Within HISS, Co5NiGa6 (010) (Cmmm, #65) (6.0 Å film) is found to have a calculated energy band gap of 0.00 eV.
ZnCr2O4 (Fd-3m, #227) was studied in PBE+U, where its highest phonon frequency as q → 0 including the nonanalytic term equals 665 1/cm.
Na3(CO3)2 (Pnnm, #58) was studied in HSE06, where its max. abs. magnetic moment per O atom (within atomic spheres) equals 0.11 Bohr magnetons.
ordered Mg0.75Hg0.25Se (P-43m, #215) was studied in r2SCAN+rVV10, where its first-order pressure coefficient of the electronic gap equals 56.3 meV/GPa, its calculated derivative of the band gap with respect to ln V equals -2.88 eV, its calculated volume deformation potential of the minimum direct band gap equals -2.88 eV and its incompressibility K equals 51.1 GPa.
ZnIn2Te4 (I-42m, #121) was studied in r2SCAN+rVV10, where its me* equals 0.20 m_e.
Within r2SCAN, CaScPd2 (Fm-3m, #225) is found to have a crystallographic density Dx of 6.39 g/cc, a formation energy with respect to competing phases of 83 meV/atom, a cohesive energy of 4.31 eV per atom and a density of states at the Fermi level of 0.52 per eV per atom.
Within r2SCAN+U, scaled to measurement, CaZrGeO5 (P-1, #2) is found to have a Mn²⁺ luminescence energy from r2SCAN+U of 2.00 eV.
AgHg2Ga (R3m, #160) was studied in PET-MAD-S 1.6 (machine-learned potential), where its min. optical phonon freq. at Γ (imag. as negative) equals 30.72 1/cm.